With r²SCAN, we obtain for ScHfP2 in I41/amd a free-carrier plasma energy without interband screening of 5.32 eV, a minimum unscreened plasma energy over polarizations of 4.74 eV, a ħω of the lowest plasmon of 18.85 eV, a percentage of solar radiation absorbed by an opaque slab of 51 %, a visible transmittance T_vis at a film thickness of 10 nm of 44 % and a hyperbolic bandwidth of 0.00 eV.

With r2SCAN+rVV10, we obtain for Au and Ge on each other's sites in Au2GeS3 in Cmc21 (charge: 0) a swap energy ΔE_swap for two nearby atoms of 2.30 eV.

Calculations on Na2CeMnS4 in Imma with r2SCAN shifted to the HSE06 gap yield a n_∞ of 2.51, an optical permittivity ε_opt of 6.31, a n(589 nm) of 2.49, a long-wavelength refractive-index anisotropy of 0.175, an optical birefringence at 589 nm of 0.367 and an absorption threshold for vertical transitions at α = 1 μm⁻¹ of 1.49 eV.

Calculations on negative charge carriers (e⁻) in orthorhombic PdGeS in Pca21, #29 with r2SCAN + spin-orbit coupling (remark: The undoped crystal's own electrons and holes change the coefficient by 10 μV/K or more up to 10¹⁹ per cm³ at 600 K and up to 10²⁰ at 900 K, and the second set's often at heavier doping and lower temperature too. Those values hang on the gap, and on giving electrons and holes the same relaxation time. r2SCAN usually makes a gap too narrow. HSE06 gives these bands a gap of 0.46 eV) yield a Seebeck coefficient S at T = 600 K and doping concentration 1e+18 cm⁻³ of -163 μV K⁻¹, a Seebeck coefficient S at T = 600 K and doping concentration 1e+19 cm⁻³ of -255 μV K⁻¹, a Seebeck coefficient S at T = 600 K and doping concentration 1e+20 cm⁻³ of -141 μV K⁻¹ and a Seebeck coefficient S at T = 600 K and doping concentration 1e+21 cm⁻³ of -70 μV K⁻¹.

Calculations on hexagonal La3TeO6Cl3 in P63/m, #176 with r²SCAN yield an E_f of -2.8 eV/atom.

Calculations on the P-3m1 Cs2PtC2(10-10)/Ia-3 Gd2O3(110) interface with r2SCAN+rVV10 with HSE06 band edges (remark: 4f levels left out) yield a VBO (film − the substrate) of 2.51 eV and a CBO (film − the substrate) of -1.37 eV.

Calculations on monoclinic GaAs3O9 in Cc, #9 with r²SCAN (remark: signs depend on the cell's orientation) yield an electronic EO coefficient r23^el of 0.78 pm/V, an electronic EO coefficient r42^el of 0.80 pm/V, an electronic EO coefficient r11^el of 0.51 pm/V, an electronic EO coefficient r33^el of -0.50 pm/V, an electronic EO coefficient r13^el of -0.29 pm/V and an electronic EO coefficient r51^el of -0.29 pm/V.

Calculations on rhombohedral TaNi4Al3 in R-3m, #166 with r²SCAN yield a C_abs/V of a small sphere in water (400–700 nm) of 15 μm²/μm³ and a C_abs/V of a small sphere in water (700–1350 nm) of 5.8 μm²/μm³.